Calculated properties

We ran GLLB-SC on SrAlGeH (P3m1) (under biaxial strain of +2% in the (0001) plane, other dimensions fixed) and found that its me* is 0.24 m_e.
We ran DFT (LDA) on calcite-type ScBO3 and found that its me* is 1.42 m_e.
When CuScSeS (C2/m) is calculated with DFT (r2SCAN), the me* is 1.11 m_e.
We ran DFT (PBE) on YScInN3 (Imm2) and found that its me* is 0.39 m_e.
When a two-dimensional crystal of MoSTe is calculated with PBEsol+D3(BJ), the me* is 0.65 m_e.
We ran DFT (PBE) on cubic BaF2 (Fm-3m) (under uniaxial strain of +3% in the [110] direction, other dimensions fixed) and found that its me* is 0.48 m_e.
When YAlN2 (P3m1) (under biaxial strain of -3% in the (0001) plane) is calculated with DFT (LDA), the me* is 0.28 m_e.
We ran DFT (PBEsol) on MgGeN2 (P3m1) (under biaxial strain of -3% in the (0001) plane) and found that its me* is 0.17 m_e.
When Mg2HfTiO6 (P4/mmm) is calculated with RPBE, the me* is 0.28 m_e.
When LiF (Fm-3m) is calculated with DFT (r2SCAN), the me* is 0.88 m_e.
When FeAs2 (Pnnm) (under uniaxial strain of -3% in the [100] direction) is calculated with DFT (PBEsol) (remark: doubtful: the gap is so narrow that the bands may be inverted), the me* is 1.77 m_e.
When GeSiO4 (Cmmm) (under biaxial strain of +1% in the (001) plane) is calculated with mBJ, the me* is 0.39 m_e.
When PbBr2 (Pnnm) is calculated with DFT (r2SCAN), the me* is 0.47 m_e.
When dolomite CaMgC2O6 (R-3) is calculated with DFT (PBEsol), the me* is 2.12 m_e.
We ran DFT (r2SCAN) on IrPS (P2_13) and found that its me* is 0.57 m_e.
We ran mBJ on AlBNAs (R3m) and found that its me* is 0.40 m_e.